1. Mo4 Ti1 V1 [C2/m]: DFT (r2SCAN) (remark: metallic, and in good metals electrons carry most of the heat) bulk/shear modulus ratio 2.40, longitudinal acoustic velocity 6.29 km s⁻¹, speed of sound (transverse waves) 3.26 km s⁻¹, average acoustic velocity 3.65 km s⁻¹, Debye temperature θ_D 439 K, glass limit of κ_lat 1.2 W/(m K)
2. Br6 Cs1 Mo1 [C2/c]: r2SCAN+U+rVV10 bulk/shear modulus ratio 1.88, longitudinal acoustic velocity 2.38 km s⁻¹, speed of sound (transverse waves) 1.33 km s⁻¹, average acoustic velocity 1.48 km s⁻¹, Debye temperature θ_D 139 K, glass limit of κ_lat 0.28 W/(m K)
3. In1 La5 Zn4 [P4/mmm]: DFT (r2SCAN) (remark: metallic, and in good metals electrons carry most of the heat) bulk/shear modulus ratio 2.02, longitudinal acoustic velocity 3.55 km s⁻¹, speed of sound (transverse waves) 1.94 km s⁻¹, average acoustic velocity 2.16 km s⁻¹, Debye temperature θ_D 214 K, glass limit of κ_lat 0.46 W/(m K)
4. Ba2 In4 Pd1 Rh1 [Amm2]: DFT (r2SCAN) (remark: metallic, and in good metals electrons carry most of the heat) bulk/shear modulus ratio 1.95, longitudinal acoustic velocity 3.20 km s⁻¹, speed of sound (transverse waves) 1.77 km s⁻¹, average acoustic velocity 1.97 km s⁻¹, Debye temperature θ_D 196 K, glass limit of κ_lat 0.42 W/(m K)
5. Co1 Fe3 Nb2 [P63/mmc]: DFT (r2SCAN) (remark: metallic, and in good metals electrons carry most of the heat) bulk/shear modulus ratio 1.99, longitudinal acoustic velocity 5.63 km s⁻¹, speed of sound (transverse waves) 3.09 km s⁻¹, average acoustic velocity 3.45 km s⁻¹, Debye temperature θ_D 430 K, glass limit of κ_lat 1.2 W/(m K)
6. Ca1 La1 S1 Se1 [R3m]: r2SCAN+rVV10 (remark: metallic, and in good metals electrons carry most of the heat) bulk/shear modulus ratio 1.71, longitudinal acoustic velocity 5.05 km s⁻¹, speed of sound (transverse waves) 2.90 km s⁻¹, average acoustic velocity 3.22 km s⁻¹, Debye temperature θ_D 326 K, glass limit of κ_lat 0.70 W/(m K)
7. LaPt4B [P6/mmm]: DFT (r2SCAN) (remark: metallic, and in good metals electrons carry most of the heat) bulk/shear modulus ratio 2.71, longitudinal acoustic velocity 4.31 km s⁻¹, speed of sound (transverse waves) 2.14 km s⁻¹, average acoustic velocity 2.41 km s⁻¹, Debye temperature θ_D 280 K, glass limit of κ_lat 0.73 W/(m K)
8. Y2Zn4GaAl3 [P-4m2]: DFT (r2SCAN) (remark: metallic, and in good metals electrons carry most of the heat) bulk/shear modulus ratio 1.68, longitudinal acoustic velocity 5.31 km s⁻¹, speed of sound (transverse waves) 3.06 km s⁻¹, average acoustic velocity 3.40 km s⁻¹, Debye temperature θ_D 385 K, glass limit of κ_lat 0.92 W/(m K)
9. Hf2 Ni2 Si3 [Cmcm]: DFT (r2SCAN) (remark: metallic, and in good metals electrons carry most of the heat) bulk/shear modulus ratio 1.77, longitudinal acoustic velocity 5.84 km s⁻¹, speed of sound (transverse waves) 3.32 km s⁻¹, average acoustic velocity 3.69 km s⁻¹, Debye temperature θ_D 452 K, glass limit of κ_lat 1.2 W/(m K)
10. NbNi2Al5 [I4/mmm]: DFT (r2SCAN) (remark: metallic, and in good metals electrons carry most of the heat) bulk/shear modulus ratio 1.52, longitudinal acoustic velocity 7.33 km s⁻¹, speed of sound (transverse waves) 4.34 km s⁻¹, average acoustic velocity 4.80 km s⁻¹, Debye temperature θ_D 596 K, glass limit of κ_lat 1.5 W/(m K)
11. C22H20N2O8 [P-1]: r2SCAN+rVV10 bulk/shear modulus ratio 2.13, longitudinal acoustic velocity 4.35 km s⁻¹, speed of sound (transverse waves) 2.33 km s⁻¹, average acoustic velocity 2.61 km s⁻¹, Debye temperature θ_D 373 K, glass limit of κ_lat 1.2 W/(m K)
12. As1 Ba8 Pd3 [R-3m]: r2SCAN+rVV10 bulk/shear modulus ratio 2.51, longitudinal acoustic velocity 2.22 km s⁻¹, speed of sound (transverse waves) 1.13 km s⁻¹, average acoustic velocity 1.27 km s⁻¹, Debye temperature θ_D 105 K, glass limit of κ_lat 0.19 W/(m K)